{"compound": "monoclinic In₂TiF₆", "space_group": "C2/m", "method": "PET-MAD-S 1.6 (machine-learned potential)", "volume of the unit cell (18 atoms) [Å³]": 320.9}
{"compound": "Tl4CdHgTe4", "space_group": "P2/m", "method": "DFT-PBEsol", "volume of the unit cell [Å³]": 335.7, "number of atoms in the cell": 10, "volume per atom [Å³]": 33.57}
{"compound": "tetragonal Zr₂PtSiGe", "space_group": "I4/m", "method": "N12", "volume of the unit cell [Å³]": 675.8, "number of atoms in the cell": 40, "volume per atom [Å³]": 16.89}
{"compound": "CdI2-type HfSe₂", "method": "rVV10", "volume of the unit cell (3 atoms) [Å³]": 77.31, "volume per atom [Å³]": 25.77}
{"compound": "rhombohedral AlMo₃", "space_group": "R3̄m", "method": "DFT-PBEsol", "volume of the unit cell (hexagonal axes) [Å³]": 181.2, "number of formula units Z": 3, "volume per atom [Å³]": 15.10}
{"compound": "rhombohedral Cs₂Cr₃ThO₁₂", "space_group": "R3", "method": "DFT (r2SCAN)", "volume of the unit cell (hexagonal axes) [Å³]": 933.1, "number of formula units Z": 3}
{"compound": "tetragonal VFePtPd", "space_group": "I4̄m2", "method": "DFT (r2SCAN)", "remark": "doubtful", "volume of the unit cell [Å³]": 112.6, "number of formula units Z": 2}
{"compound": "tetragonal HfCu", "space_group": "P4/nmm", "method": "optB86b-vdW", "volume of the unit cell (Z = 2) [Å³]": 66.44, "volume per atom [Å³]": 16.61}
{"compound": "Ti3Pt2C2", "space_group": "P2/m", "method": "DFT (r2SCAN)", "volume of the unit cell (Z = 4) [Å³]": 352.8, "volume per atom [Å³]": 12.60}
{"compound": "antifluorite Rb₂S", "space_group": "Fm3̄m", "method": "DFT (LDA)", "volume of the unit cell [Å³]": 424.7, "number of atoms in the cell": 12}
{"compound": "orthorhombic Nb₄W₃Al", "space_group": "Pmmm", "method": "DFT (r2SCAN)", "volume of the unit cell [Å³]": 134.7, "number of formula units Z": 1, "volume per atom [Å³]": 16.84}
{"compound": "pyrite-type PdSb₂", "method": "DFT-PBE", "volume of the unit cell [Å³]": 282.6, "number of atoms in the cell": 12}
{"compound": "Cu", "space_group": "Fm-3m", "method": "PET-OMat-S (machine-learned potential)", "volume of the unit cell [Å³]": 47.13, "number of atoms in the cell": 4, "volume per atom [Å³]": 11.78}
{"compound": "triclinic CdHg₅S₂Se₄", "space_group": "P1", "method": "MACE-MPA-0 (machine-learned potential)", "volume of the unit cell [Å³]": 354.8, "number of atoms in the cell": 12}
{"compound": "Ba2MnPuS5", "space_group": "Cmc21", "method": "r²SCAN+rVV10", "volume of the unit cell (36 atoms) [Å³]": 937.4}
{"compound": "rock-salt AlAs", "space_group": "Fm-3m", "method": "GFN1-xTB (tight binding)", "volume of the unit cell [Å³]": 132.4, "number of atoms in the cell": 8, "volume per atom [Å³]": 16.56}
{"compound": "monoclinic AgHg₂GaS₂Se₂", "space_group": "Cm", "method": "SevenNet-0+D3(BJ) (machine-learned potential)", "volume of the unit cell [Å³]": 401.8, "number of atoms in the cell": 16}
{"compound": "CaPb2TeO6", "space_group": "C2/m", "method": "DFT (r2SCAN)", "volume of the unit cell [Å³]": 285.8, "number of atoms in the cell": 20, "volume per atom [Å³]": 14.29}
{"compound": "fresnoite (Ba₂TiSi₂O₈)", "method": "DFT-PBEsol", "volume of the unit cell [Å³]": 376.7, "number of formula units Z": 2}
{"compound": "Pb5Po2Te2", "space_group": "P4/nmm", "method": "r²SCAN+rVV10", "volume of the unit cell (Z = 2) [Å³]": 628.7, "volume per atom [Å³]": 34.93}
{"compound": "hexagonal SnSiN₂", "space_group": "P6̄m2", "method": "r²SCAN+D3(BJ)", "volume of the unit cell [Å³]": 56.51, "number of formula units Z": 1}
{"compound": "hexagonal NaBC", "space_group": "P6̄m2", "method": "DFT (LDA)", "volume of the unit cell (3 atoms) [Å³]": 27.67}
{"compound": "PoTeSe4", "space_group": "C2", "method": "r²SCAN+D3(BJ)", "volume of the unit cell (Z = 4) [Å³]": 697.4}
{"compound": "cubic Cu₃Bi₂S₂", "space_group": "I2₁3", "method": "r²SCAN+rVV10", "volume of the unit cell (Z = 4) [Å³]": 548.2}